First-principles data

compound & symmetry & system & theory & remark & result \\
\hline
TaTi2Mo5 & P42/mmc & - & rev-vdW-DF2 & doubtful: it includes the strain energy of another functional's geometry & formation energy -0.11 eV/atom \\
Zn$_2$Ca & Imma & - & revTPSS & - & net magnetic moment 0.00 μB/atom \\
RbNa2Ge2Br7 & Imm2 & - & r2SCAN+rVV10 & - & quadrupole coupling size (Na) 1.01 MHz; highest NQR line (Na) 0.577 MHz; field gradient Vzz (Ge) -4.76 ×10²¹ V/m²; field gradient's asymmetry (Ge) 0.32; quadrupole coupling size (Ge) 22.5 MHz; highest NQR line (Ge) 3.72 MHz \\
ordered Hg$_{0.5}$Cd$_{0.5}$S & Pmn2$_1$ & electron carriers & HSE06 with spin–orbit coupling & - & highest power factor over relaxation time (300 K) 1.4 ×10¹⁰ W/(m K² s); highest power factor over relaxation time (600 K) 3.8 ×10¹⁰ W/(m K² s); highest power factor over relaxation time (900 K) 6.8 ×10¹⁰ W/(m K² s) \\